Computed values

AgMg2Li in #225 / PW91 / unit-cell volume: 297.4 Å³ / number of atoms in the cell: 16
Hf3ScN5 in #2 / r²SCAN+rVV10 / unit-cell volume (Z = 2): 228.2 Å³
Ta5Ge3C in #193 / r2SCAN meta-GGA / unit-cell volume: 271.8 Å³ / number of formula units Z: 2
uranium tetraaluminide (UAl4) in #74 / DFT (PBE) / unit-cell volume: 376.0 Å³ / number of formula units Z: 4
FeCo6Ni2 in C2/m / r2SCAN meta-GGA / unit-cell volume (Z = 2): 194.4 Å³
Mn4N3 in #139 / r2SCAN meta-GGA / unit-cell volume: 141.5 Å³ / number of formula units Z: 2 / volume per atom: 10.11 Å³
Ir2OS3 in #61 / r²SCAN+rVV10 / unit-cell volume: 711.4 Å³ / number of atoms in the cell: 48 / volume per atom: 14.82 Å³
TiHfN2BrCl in #6 / PBE+D3(BJ) / unit-cell volume: 225.5 Å³ / number of atoms in the cell: 12
MoCo5Pt6 in Immm / PET-OMat-S (machine-learned potential) / unit-cell volume: 329.5 Å³ / number of formula units Z: 2
Co10WCr in #8 / r2SCAN meta-GGA (remark: doubtful) / unit-cell volume (Z = 2): 268.9 Å³
RbHSO3 in #2 / MACE-MPA-0+D3(BJ) (machine-learned potential) / unit-cell volume: 184.2 Å³ / number of atoms in the cell: 12 / volume per atom: 15.35 Å³
Mo2VNb in #225 / r²SCAN+SOC / unit-cell volume: 248.0 Å³ / number of atoms in the cell: 16
AgCa2NaSb2 in #11 / HSE06 hybrid DFT / unit-cell volume (Z = 2): 325.3 Å³
GaWCN in P3m1 / OFR2 / unit-cell volume (4 atoms): 48.80 Å³ / volume per atom: 12.20 Å³
Ti2KF7 in #38 / r²SCAN+U / unit-cell volume (Z = 2): 319.4 Å³
V4HfN5 in #71 / GFN1-xTB (tight binding) / unit-cell volume (Z = 2): 169.6 Å³ / volume per atom: 8.482 Å³
AlLuLa2S6 in #146 / DFT (PBEsol) / unit-cell volume (hexagonal axes): 671.7 Å³ / number of formula units Z: 3 / volume per atom: 22.39 Å³
ZrCoBi in F-43m / r2SCAN meta-GGA / unit-cell volume: 236.5 Å³ / number of formula units Z: 4
zinc fluorozirconate (ZnZrF6) in #163 / DFT (PBEsol) / unit-cell volume: 223.9 Å³ / number of formula units Z: 2
Al3AsSb2 in #119 / PET-OMAD-S (machine-learned potential) / unit-cell volume (12 atoms): 323.3 Å³
ZnBeGe2N4 in #82 / optPBE-vdW / unit-cell volume (Z = 2): 169.8 Å³
Sn2MnTe4 in R-3m / rev-vdW-DF2 / unit-cell volume (hexagonal axes, 21 atoms): 628.5 Å³
FeTlNaBr5 in #15 / r²SCAN+U+rVV10 / unit-cell volume (Z = 4): 1057 Å³ / volume per atom: 33.03 Å³
MnPt7 in I4/mmm / MACE-MPA-0 (machine-learned potential) / unit-cell volume: 247.9 Å³ / number of atoms in the cell: 16
NiGd in #63 / DFT (PBE) / unit-cell volume (8 atoms): 165.2 Å³ / volume per atom: 20.65 Å³
WTaTi2C4 in #119 / r2SCAN meta-GGA / unit-cell volume: 166.1 Å³ / number of formula units Z: 2
Ca2Br3F in Pnma / vdW-DF3-opt2 / unit-cell volume: 622.6 Å³ / number of formula units Z: 4
TaGaZn2N4 in #121 / r2SCAN meta-GGA / unit-cell volume (Z = 2): 194.9 Å³
InF3 in R-3c / PET-OMAD-S (machine-learned potential) / unit-cell volume (hexagonal axes, Z = 6): 367.4 Å³
AgBO2 in C2/c / DFT-LDA / unit-cell volume (16 atoms): 183.1 Å³
BiCaNa in #194 / DFT (PBE) / unit-cell volume: 182.9 Å³ / number of formula units Z: 2
As4O5 in #11 / HSE06+D3(BJ) / unit-cell volume (Z = 2): 313.7 Å³ / volume per atom: 17.43 Å³